Task: estimate the HSE06 result for a F self-interstitial neighboring Ca-site Na (F$_{\mathrm{i}}$–Na$_{\mathrm{Ca}}$) in fluorite CaF$_2$.
Answer: E$_b$ for E$_F$ = E$_v$ + E$_g$/2 (energy released on pairing) -0.38 eV, E$_b$ for n-type limit, E$_F$ = E$_c$ (energy released on pairing) -0.38 eV and E$_b$ for neutral pair from neutral constituents (energy released on pairing) 0.49 eV

Task: estimate the r2SCAN+U result for K$_2$Ni(NO$_3$)$_4$ (Cc).
Answer: B/G 2.57, longitudinal acoustic velocity 3.66 km/s, transverse wave speed c$_T$ 1.85 km/s, mean acoustic wave velocity 2.08 km/s, Debye characteristic temperature 257 K and minimum lattice contribution to the thermal conductivity 0.71 W/(m K)

Task: estimate the r2SCAN result for Nb$_2$NiRh (P4/mmm).
Answer: absorption cross section per unit volume of a small sphere in water from 400 to 700 nm 12 μm²/μm³ and absorption cross section per unit volume of a small sphere in water from 700 to 1350 nm 3.6 μm²/μm³

Task: estimate the HSE06 result for Ho2CdS4 (Fd-3m) (remark: 4f levels left out).
Answer: calculated lowest direct bandgap 2.07 eV and calculated energy gap including spin-orbit interaction 2.02 eV

Task: estimate the r2SCAN result for LiZrSe$_2$ (P-3m1).
Answer: rms displacement of Li along c at 298 K 0.133 Å, rms vibrational amplitude of lithium in a direction perpendicular to c at 298 K 0.167 Å, rms displacement of Zr along c at 298 K 0.082 Å, rms vibrational amplitude of zirconium in a direction perpendicular to c at 298 K 0.132 Å, rms displacement of Se along c at 298 K 0.100 Å and rms vibrational amplitude of selenium in a direction perpendicular to c at 298 K 0.092 Å

Q: What does HSE06 give for TaMo$_2$S$_2$Se$_4$ (P3m1)?
A: The mean density of states in a window of roughly ±0.2 eV centred on E$_F$ is 0.380 states/eV per atom.

Q: What does r2SCAN give for K$_2$ThSi$_3$O$_9$ (P6$_3$/m)?
A: The calculated band gap E$_g$ is 5.22 eV.

Q: What does r2SCAN give for ScRhCu4 (F-43m)?
A: The lightness (L*) is 81, the CIELAB a* (+ red, − green) is -7, the CIELAB b* (+ yellow, − blue) is 0.00 and the C*$_{ab}$ is 7.